Crystal	Theory	Work per unit area to separate the interface into two free surfaces [J/m2]	Shortest nearest-neighbour distance across the interface [Å]	Interfacial dipole [eV]
KLaTe$_{2}$(10$\bar{1}$4) (R$\bar{3}$m)/CsCuO(100) (Cmcm)	r²SCAN+rVV10	0.76	2.20	1.71